DFT-LDA gives As3GaIn3Sb in P4/mmm, No. 123 a DOS within ~0.2 eV of EF of 0.527 states/eV per atom.
r2SCAN meta-GGA gives RhY3Zn8 in R3m, No. 160 an Y 4d partial density of states at the Fermi level per eV per Y atom of 0.80, a Rh 4d partial density of states at the Fermi level per eV per Rh atom of 0.54 and a Zn 3d partial density of states at the Fermi level per eV per Zn atom of 0.011.